r²SCAN run on orthorhombic ScNi2In (Pmma, #51) finished: width of the photon-energy range with hyperbolic dispersion = 0.00 eV, interband ε_2 averaged over 800–2500 nm = 35
r²SCAN run on tetragonal Y2IrPd3Ga4 (P-4m2, #115) finished: width of the photon-energy range with hyperbolic dispersion = 0.00 eV, interband ε_2 averaged over 800–2500 nm = 36
r²SCAN run on Mg5AgZn2 (I4/mcm) finished: width of the photon-energy range with hyperbolic dispersion = 0.00 eV, interband ε_2 averaged over 800–2500 nm = 91
r²SCAN run on trigonal TiMoP2 (P-3m1, #164) finished: width of the photon-energy range with hyperbolic dispersion = 0.00 eV, interband ε_2 averaged over 800–2500 nm = 36
r²SCAN run on tetragonal RhPdZnSn (I-4m2, #119) finished: width of the photon-energy range with hyperbolic dispersion = 0.00 eV, interband ε_2 averaged over 800–2500 nm = 15
r²SCAN run on hexagonal Ti5Sn3P (P63/mcm, #193) finished: width of the photon-energy range with hyperbolic dispersion = 0.00 eV, interband ε_2 averaged over 800–2500 nm = 33
r²SCAN run on tetragonal Y2Ir3CuSi4 (P-4m2, #115) finished: width of the photon-energy range with hyperbolic dispersion = 0.00 eV, interband ε_2 averaged over 800–2500 nm = 45
r²SCAN run on monoclinic La2PtAu (P21/m, #11) finished: width of the photon-energy range with hyperbolic dispersion = 0.00 eV, interband ε_2 averaged over 800–2500 nm = 24